DFT results

We ran r2SCAN on monoclinic nickel manganese nitride (NiMn2N2) (#12) and found that its 3d-projected electron count per Ni site in the occupied bands is 8.7, its barycentre of the filled part of the Ni 3d band referenced to the Fermi energy is -1.88 eV, its 3d-projected electron count per Mn site in the occupied bands is 5.4, its barycentre of the filled part of the Mn 3d band referenced to the Fermi energy is -3.13 eV, its 2p-projected electron count per N site in the occupied bands is 4.3 and its barycentre of the filled part of the N 2p band referenced to the Fermi energy is -5.63 eV.
We ran r2SCAN on monoclinic C2 Cl9 Gd5 (#14) and found that its mean atomic volume is 27 A^3/atom.
When triclinic europium molybdenum sulfide (EuMo6S8) (#2) is calculated with r2SCAN, the ρ × λ (worst axis) is 57.4 ×10⁻¹⁶ Ω m² and the spin polarization P of the electric current is -17 %.
When rhombohedral francium zinc arsenide (Fr4ZnAs2) (#166) (with the lattice vectors of Fr4ZnP2) is calculated with HSE06, the calculated lowest direct band-gap energy E_dir is 1.247 eV.
We ran r2SCAN on monoclinic Ag3 Br2 S2 (#12) and found that its EFG Vzz (S) is 18.6 ×10²¹ V/m², its EFG asymmetry parameter η at the S site is 0.38, its S quadrupolar coupling constant CQ (absolute value) is 31.3 MHz, its frequency of the uppermost S NQR line is 16.0 MHz, its EFG Vzz (Br) is -7.13 ×10²¹ V/m² and its EFG asymmetry parameter η at the Br site is 0.15.
When the (30-1) surface of monoclinic ordered Mg1.5Zn0.5Au3 (#11) is calculated with r2SCAN, the surface energy is 0.9 J/m².
We ran r2SCAN+U on triclinic lanthanum iron tin oxide (LaFe2SnO6) (#1) and found that its mean atomic volume is 12 A^3/atom.
We ran r2SCAN on monoclinic Ba2Au6GaBi intermetallic (#12) and found that its CIE L* is 80, its color coordinate a* is 1, its b* value is 3 and its chroma (C*ab) is 3.